First-principles data

Ag4ClF3 (space group Pmmn) by DFT-r2SCAN → Ag–F nearest-neighbor distance 2.33 Å, Ag–Cl nearest-neighbor distance 2.55 Å
CsPb2ScBr8 (space group P-1) by r2SCAN+rVV10 → Sc–Br nearest-neighbor distance 2.64 Å, Pb–Br nearest-neighbor distance 2.86 Å, Cs–Br nearest-neighbor distance 3.57 Å
CuH4P2O6 (space group P21/c) by DFT-r2SCAN → average copper spin moment with its induced spin polarisation included 1 μ_B
rock salt magnesium oxide, Fe at an interstitial site (Fe_{i}) by DD-RSH-CAM (remark: further charges may be stable) → zero-phonon line energy E_ZPL for capture of a hole by the defect with charge +1 5.64 eV, dFC (hole capture, initial charge state +1) 1.63 eV, mean phonon energy of the q → q + 1 hole-capture transition with q = +1 64 meV, lower limit of the Huang-Rhys parameter for hole capture at q = +1 25.5, classical barrier height Eb for nonradiative h⁺ capture at q = +1 2.46 eV, peak emission energy Eem for hole capture at charge +1 (if radiative) 4.01 eV
Zr2NbBi(110) slab (space group P4/mmm), 15.5 Å film by DFT-HSE06 (remark: doubtful: it includes the strain energy of another functional's geometry) → γ_surf 1.38 J m-2
Cs4Hg2ZnBi2 (space group C2/m) by r2SCAN+rVV10 → size of the Zn NMR quadrupolar coupling CQ 43.3 MHz, highest NQR transition frequency for Zn 13.0 MHz, bismuth electric field gradient (Vzz) -24.4 ×10²¹ V/m², quadrupole asymmetry parameter for bismuth 0.85, size of the Bi NMR quadrupolar coupling CQ 249 MHz, highest NQR transition frequency for Bi 39.0 MHz
Pd8SbSe2 (space group C2/m) by DFT-r2SCAN → DOS at EF 0.44 per eV per atom
La2CuTiO6 (space group P2_1/c) by r2SCAN and HSE06 → highest LO frequency of the IR-active modes 699 1/cm
ZnMn(BO3)2 (space group R-3) by r2SCAN+rVV10 → enthalpy of formation -2.27 eV/atom
CuIn3P2S2 (space group P-4m2) by DFT (LDA) → softest optical mode frequency at q = 0 (negative if unstable) 51.50 1/cm
KMgCrSe3 (space group P2_1/m) by r2SCAN+rVV10 → on-site magnetic moment m_Cr 2.97 μ_B
CaInAl (space group P-62m) by rSCAN (remark: doubtful: it includes the strain energy of another functional's geometry) → enthalpy of formation -0.37 eV/atom
sodium ozonide (NaO3) (space group P2_1), at 10 GPa by DFT-HSE06 (remark: doubtful: the cells may differ in a second way, such as a distortion that only some of them made, so their differences needn't come from the stated change) → density of states within about 0.2 eV of the Fermi energy 0.306 states/eV per atom
Ge0.875Si0.125/Si0.25Ge0.71875Sn0.03125 interface, coherently strained to (001)-oriented Ge by HSE06+SOC → band offset CBM(Si0.25Ge0.71875Sn0.03125) − CBM(Si0.125Ge0.875) -0.046 eV, band offset VBM(Si0.125Ge0.875) − VBM(Si0.25Ge0.71875Sn0.03125) 0.044 eV, theoretical bandgap of Ge0.875Si0.125 0.811 eV, theoretical bandgap of Si0.25Ge0.71875Sn0.03125 0.809 eV
Heusler Fe2TiAl, j: 1.0, double counting: fixed, bands: pbesol, kelvin: 600 by PBEsol+DMFT at 600 K with J = 1 eV and a fixed double counting, paramagnetic → paramagnetic DMFT band gap 0.0 eV, m*/m_band (DMFT) 1.64, Sommerfeld parameter γ per f.u. in dynamical mean-field theory (DMFT) 22.5 mJ/(mol K²), largest long-lived local moment of the paramagnet along a single axis from dynamical mean-field theory 0.56 μ_B, largest instantaneous local magnetic moment along one axis from DMFT 1.84 μ_B
Rb8OBr3Cl3 (space group R-3m) by r2SCAN+rVV10 shifted to the HSE06 gap → direct absorption edge (α = 1 μm⁻¹) 2.93 eV, theoretical absorption edge offset above Eg 0.09 eV, direct absorption edge (α = 10 μm⁻¹) 6.23 eV, direct-transition absorption coefficient α(589 nm) 0.00 per μm, ideal solar cell efficiency η (thickness L = 0.5 μm, direct absorption) 4.6 %
amorphous aluminum magnesium silicon oxide (Mg/(Al+Mg+Si) = 0.23, Si/(Al+Mg+Si) = 0.09) by r2SCAN+rVV10 (remark: a learned potential made the glass) → density ρ 3.066 g/cm^3, Young's modulus 136.535 GPa, average cation coordination 4.502, bond length (mean) 1.841 Å, formation energy per atom -3.149 eV/atom
CH3CoNa3O7P2(001) slab (space group P2_1/m), top layer 2 Na, then O, from the bulk band edges by r2SCAN+rVV10 → CBM depth below vacuum 0.49 eV
Zr5Si2Te (space group I4/mcm) by DFT-r2SCAN → absorptive part of the interband relative permittivity at 3 eV 13, absorptive part of the interband relative permittivity at 5 eV 9.6
La2Pd4GaAs3 (space group P-4m2), neutral B at an interstitial site (B_{i}), 30-atom cell by r2SCAN+SOC → density of states within about 0.4 eV of the Fermi energy 0.403 states/eV per atom
TlSbP2S6 (space group P2_1), Br-on-S substitution (Br_{S}), site 2a at 0.33 0.42 0.0 by r2SCAN+rVV10 with HSE06 band edges → ZPL energy for electron capture by the 0 charge state 1.37 eV, relaxation energy E_rel (electron capture, initial charge 0) 0.98 eV, mean phonon energy Eph for capture of an electron by the 0 charge state 21 meV, lower-bound estimate of the Huang–Rhys parameter S for electron trapping in charge state 0 47.3, classical barrier for electron capture by multiphonon emission at a center of charge 0 0.04 eV
YScIn2N4 (space group R-3m) by DD-r2SCANH → theoretical energy gap 3.20 eV
C5H15NO6P2 (space group P-1) by r2SCAN+rVV10 → hole eff. mass (16° from a) 24 m₀
BaCuSi2P3 (space group P21/m), O on P's site, site 4f at 0.38 0.55 0.25, in the growth that favours it most by r2SCAN with HSE06 band edges → formation energy ΔEf with the Fermi level at the center of the bandgap 1.97 eV